Q: What does r²SCAN+rVV10 shifted to the HSE06 gap give for monoclinic Cs2CuCl3 in C2/c?
A: The refractive index at long wavelengths is 1.69, the electronic permittivity is 2.85, the refractive index at 589 nm is 1.71, the birefringence at long wavelengths is 0.047, the birefringence at 589 nm is 0.051 and the Abbe number is 41.

Q: What does r²SCAN+rVV10 shifted to the HSE06 gap give for monoclinic RhSeBr in C2/m?
A: The refractive index at long wavelengths is 3.08, the electronic permittivity is 9.49, the refractive index at 589 nm is 3.84, the birefringence at long wavelengths is 0.465, the birefringence at 589 nm is 0.528 and the onset of direct absorption at 1 per μm is 1.99 eV.

Q: What does r²SCAN+rVV10 shifted to the HSE06 gap give for monoclinic YPaSe4 in C2/m?
A: The refractive index at long wavelengths is 2.57, the electronic permittivity is 6.62, the refractive index at 589 nm is 2.87, the birefringence at long wavelengths is 0.346, the birefringence at 589 nm is 0.520 and the onset of direct absorption at 1 per μm is 2.27 eV.

Task: estimate the r²SCAN+rVV10 shifted to the HSE06 gap result for orthorhombic bismuth sulfobromide (BiSBr) in Pnma.
Answer: refractive index at long wavelengths 2.72, electronic permittivity 7.38, refractive index at 589 nm 2.97, birefringence at long wavelengths 0.101, birefringence at 589 nm 0.107 and onset of direct absorption at 1 per μm 2.73 eV

Task: estimate the r²SCAN+rVV10 shifted to the HSE06 gap result for GaSe2 in P-1.
Answer: refractive index at long wavelengths 2.64, electronic permittivity 6.98, refractive index at 589 nm 2.85, birefringence at long wavelengths 0.371, birefringence at 589 nm 0.571 and onset of direct absorption at 1 per μm 1.53 eV

Q: What does r²SCAN shifted to the HSE06 gap give for cubic Ra2CmSbO6 in Fm-3m?
A: The refractive index at long wavelengths is 1.99, the electronic permittivity is 3.96, the refractive index at 589 nm is 2.03, the Abbe number is 40, the onset of direct absorption at 1 per μm is 4.56 eV and the calculated onset above band gap is 0.41 eV.

Task: estimate the r²SCAN+rVV10 shifted to the HSE06 gap result for MgTe in R3m.
Answer: refractive index at long wavelengths 2.27, electronic permittivity 5.17, refractive index at 589 nm 2.41, birefringence at long wavelengths 0.011, birefringence at 589 nm 0.015 and Abbe number 13

Task: estimate the r²SCAN shifted to the HSE06 gap result for Sr4Bi6O19 in I23.
Answer: refractive index at long wavelengths 2.08, electronic permittivity 4.31, refractive index at 589 nm 2.19, onset of direct absorption at 1 per μm 2.59 eV, calculated onset above band gap 1.06 eV and onset of direct absorption at 10 per μm 3.25 eV

Task: estimate the r²SCAN+rVV10 shifted to the HSE06 gap result for tetragonal NaHg2OsO4 in I-4m2.
Answer: refractive index at long wavelengths 2.05, electronic permittivity 4.20, refractive index at 589 nm 2.16, birefringence at long wavelengths 0.141, birefringence at 589 nm 0.224 and onset of direct absorption at 1 per μm 1.49 eV

Task: estimate the r²SCAN+U shifted to the HSE06 gap result for cubic Ba2GdFeO6 in Fm-3m.
Answer: refractive index at long wavelengths 2.58, electronic permittivity 6.66, refractive index at 589 nm 3.39, onset of direct absorption at 1 per μm 1.99 eV, calculated onset above band gap 0.12 eV and onset of direct absorption at 10 per μm 2.09 eV

Q: What does r²SCAN+rVV10 shifted to the HSE06 gap give for rhombohedral Ba8RhP3Br4 in R-3m?
A: The refractive index at long wavelengths is 2.53, the electronic permittivity is 6.38, the refractive index at 589 nm is 3.57, the birefringence at long wavelengths is 0.083, the birefringence at 589 nm is 0.265 and the onset of direct absorption at 1 per μm is 2.06 eV.

Q: What does r²SCAN+U shifted to the HSE06 gap give for monoclinic MnP2O7 in P2_1/c?
A: The refractive index at long wavelengths is 1.93, the electronic permittivity is 3.71, the refractive index at 589 nm is 2.00, the birefringence at long wavelengths is 0.026, the birefringence at 589 nm is 0.031 and the Abbe number is 15.

Task: estimate the r²SCAN shifted to the HSE06 gap result for tetragonal MgRuTeO6 in P4_2nm.
Answer: refractive index at long wavelengths 2.29, electronic permittivity 5.26, refractive index at 589 nm 2.44, birefringence at long wavelengths 0.250, birefringence at 589 nm 0.334 and onset of direct absorption at 1 per μm 2.54 eV

Task: estimate the r²SCAN shifted to the HSE06 gap result for tetragonal SrHfN2 in P4/nmm.
Answer: refractive index at long wavelengths 2.39, electronic permittivity 5.73, refractive index at 589 nm 2.54, birefringence at long wavelengths 0.112, birefringence at 589 nm 0.089 and onset of direct absorption at 1 per μm 2.60 eV

Task: estimate the r²SCAN+rVV10 shifted to the HSE06 gap result for triclinic C15H10Br2O in P-1.
Answer: refractive index at long wavelengths 1.81, electronic permittivity 3.29, refractive index at 589 nm 1.86, birefringence at long wavelengths 0.153, birefringence at 589 nm 0.172 and Abbe number 24

Q: What does r²SCAN shifted to the HSE06 gap give for tetragonal InClF2 in P4_2/mnm?
A: The refractive index at long wavelengths is 1.66, the electronic permittivity is 2.76, the refractive index at 589 nm is 1.68, the birefringence at long wavelengths is 0.058, the birefringence at 589 nm is 0.062 and the Abbe number is 44.